DFT results

Task: estimate the r2SCAN+rVV10 result for Rb6HgSe4 [P63mc].
Answer: number of 4p electrons per rubidium atom in filled states 6.0, band center ε_4p − E_VBM of occupied Rb states -10.79 eV, number of 5d electrons per mercury atom in filled states 10, band center ε_5d − E_VBM of occupied Hg states -5.78 eV, number of 4p electrons per selenium atom in filled states 5.3 and band center ε_4p − E_VBM of occupied Se states -0.70 eV

Q: What does r2SCAN+rVV10 give for triclinic C₁₂H₁₅ClN₄O₃ [P1̄]?
A: The number of 2p electrons per carbon atom in filled states is 2.6, the band center ε_2p − E_VBM of occupied C states is -5.29 eV, the number of 1s electrons per hydrogen atom in filled states is 0.6, the band center ε_1s − E_VBM of occupied H states is -6.47 eV, the number of 2p electrons per oxygen atom in filled states is 4.7 and the band center ε_2p − E_VBM of occupied O states is -3.99 eV.

Task: estimate the r2SCAN result for orthorhombic scandium(III) oxide (Sc₂O₃) [Pna2₁].
Answer: number of 3d electrons per scandium atom in filled states 1.2, band center ε_3d − E_VBM of occupied Sc states -2.18 eV, number of 2p electrons per oxygen atom in filled states 5.0 and band center ε_2p − E_VBM of occupied O states -1.70 eV

Task: estimate the r2SCAN result for triclinic BaSrAmHfO₆ [P1̄].
Answer: number of 5p electrons per barium atom in filled states 5.9, band center ε_5p − E_VBM of occupied Ba states -11.85 eV, number of 6d electrons per americium atom in filled states 1.5, band center ε_6d − E_VBM of occupied Am states -3.85 eV, number of 5f electrons per americium atom in filled states 5.9 and band center ε_5f − E_VBM of occupied Am states -1.53 eV

Task: estimate the r2SCAN+U result for monoclinic Mn₄O₇F [Pc].
Answer: number of 3d electrons per manganese atom in filled states 4.8, manganese 3d band centre (filled states only, Fermi level at zero) -4.98 eV, number of 2p electrons per oxygen atom in filled states 4.9, oxygen 2p band centre (filled states only, Fermi level at zero) -4.13 eV, number of 2p electrons per fluorine atom in filled states 5.6 and fluorine 2p band centre (filled states only, Fermi level at zero) -6.31 eV

Task: estimate the r2SCAN+rVV10 result for tetragonal CsLiCl₂ [P4/nmm].
Answer: number of 5p electrons per cesium atom in filled states 6.0, band center ε_5p − E_VBM of occupied Cs states -5.94 eV, number of 3p electrons per chlorine atom in filled states 5.8 and band center ε_3p − E_VBM of occupied Cl states -0.93 eV

Task: estimate the r2SCAN+rVV10 result for monoclinic ScI₂Cl [C2/m].
Answer: number of 3d electrons per scandium atom in filled states 1.6, number of 5p electrons per iodine atom in filled states 5.3, band center ε_5p − E_VBM of occupied I states -1.65 eV, number of 3p electrons per chlorine atom in filled states 5.4 and band center ε_3p − E_VBM of occupied Cl states -3.32 eV

Q: What does r2SCAN give for tetragonal MnNi₂Cu [I4̄m2]?
A: The number of 3d electrons per manganese atom in filled states is 5.6, the manganese 3d band centre (filled states only, Fermi level at zero) is -2.92 eV, the number of 3d electrons per nickel atom in filled states is 8.9, the nickel 3d band centre (filled states only, Fermi level at zero) is -1.77 eV, the number of 3d electrons per copper atom in filled states is 9.7 and the copper 3d band centre (filled states only, Fermi level at zero) is -3.18 eV.

Task: estimate the r2SCAN result for tetragonal TiMnRhAl [I4̄m2].
Answer: number of 3p electrons per aluminum atom in filled states 2.7 and band center ε_3p − E_VBM of occupied Al states -3.31 eV

Q: What does r2SCAN give for tetragonal CuMnS₂ [P4̄m2]?
A: The number of 3d electrons per copper atom in filled states is 9.6, the copper 3d band centre (filled states only, Fermi level at zero) is -2.37 eV, the number of 3d electrons per manganese atom in filled states is 5.3, the manganese 3d band centre (filled states only, Fermi level at zero) is -3.09 eV, the number of 3p electrons per sulfur atom in filled states is 4.9 and the sulfur 3p band centre (filled states only, Fermi level at zero) is -3.61 eV.

Q: What does r2SCAN give for LaOs4Sb12 [Im-3]?
A: The number of 5d electrons per lanthanum atom in filled states is 2.0, the lanthanum 5d band centre (filled states only, Fermi level at zero) is -2.80 eV, the number of 4f electrons per lanthanum atom in filled states is 0.3, the lanthanum 4f band centre (filled states only, Fermi level at zero) is -0.95 eV, the number of 5d electrons per osmium atom in filled states is 7.3 and the osmium 5d band centre (filled states only, Fermi level at zero) is -1.95 eV.

Task: estimate the r2SCAN result for orthorhombic LaPt₂Ga₃ [Cmcm].
Answer: number of 5d electrons per lanthanum atom in filled states 2.1, lanthanum 5d band centre (filled states only, Fermi level at zero) -2.73 eV, number of 4f electrons per lanthanum atom in filled states 0.2, lanthanum 4f band centre (filled states only, Fermi level at zero) -1.89 eV, number of 5d electrons per platinum atom in filled states 8.9 and platinum 5d band centre (filled states only, Fermi level at zero) -4.10 eV

Q: What does r2SCAN give for rhombohedral GaAl₂Ge [R3m]?
A: The number of 4s electrons per gallium atom in filled states is 1.1, the gallium 4s band centre (filled states only, Fermi level at zero) is -6.39 eV, the number of 4p electrons per gallium atom in filled states is 2.3, the gallium 4p band centre (filled states only, Fermi level at zero) is -3.68 eV, the number of 3p electrons per aluminum atom in filled states is 1.8 and the aluminum 3p band centre (filled states only, Fermi level at zero) is -4.67 eV.

Task: estimate the r2SCAN+rVV10 result for monoclinic SrSn₆Bi₂ [C2/m].
Answer: number of 5s electrons per tin atom in filled states 1.6, tin 5s band centre (filled states only, Fermi level at zero) -7.09 eV, number of 5p electrons per tin atom in filled states 2.6, tin 5p band centre (filled states only, Fermi level at zero) -3.00 eV, number of 6s electrons per bismuth atom in filled states 1.8 and bismuth 6s band centre (filled states only, Fermi level at zero) -10.89 eV

Task: estimate the r2SCAN+rVV10 result for BiN2F5 [Immm].
Answer: number of 2p electrons per fluorine atom in filled states 5.5 and band center ε_2p − E_VBM of occupied F states -1.26 eV

Task: estimate the r2SCAN+U result for Na3Li3CoF8 [C2/m].
Answer: number of 3d electrons per cobalt atom in filled states 7.2, band center ε_3d − E_VBM of occupied Co states -2.15 eV, number of 2p electrons per fluorine atom in filled states 5.8 and band center ε_2p − E_VBM of occupied F states -3.58 eV